Simulation summary

| Crystal | Symmetry | System | Functional | Remark | Result |
|---|---|---|---|---|---|
| LiAlS2 | I-42d, No. 122 | - | r2SCAN | - | TDDFT absorption depth at 30.4 nm 506.1 nm; TDDFT absorption depth at 58.4 nm 26.7 nm; 30.4 nm reflectivity calculated with time-dependent DFT 0.16 %; 58.4 nm reflectivity calculated with time-dependent DFT 6.5 %; absorption length ratio L_abs(30.4 nm)/L_abs(58.4 nm) 18.9 |
| Si3Ge3N8 | Pm, No. 6 | point defect Bi_Ge (site 1 of 3), site fraction 1/6 | HSE03 | doubtful: a missing or small moment may come from starting with too little spin, or none | calculated maximum gap around the Fermi energy 1.812 eV; calculated energy of the lowest unoccupied state relative to the highest occupied state 0.000 eV; total spin magnetic moment of the cell 0.000 μB; maximum spin magnetic moment on a single atom 0.000 μB |
| CsGa3 | I-4m2, No. 119 | - | PBE | - | crystal density 5.21 g/cm^3; decomposition energy ΔEd (compound minus competing phases) -28 meV/atom; cohesive energy per atom 2.31 eV/atom; density of states at the Fermi level 0.01 per eV per atom |
| Ti3InN | Pm-3m, No. 221 | - | PBEsol | - | calculated band-gap energy 0.00 eV |